At the r²SCAN+U level, SrAcMo2O8 (I-4m2) shows an E_hull of 76 meV atom⁻¹, a density of 5.14 g/cm³ and a formation energy per atom including spin-orbit coupling of -2.694 eV atom⁻¹.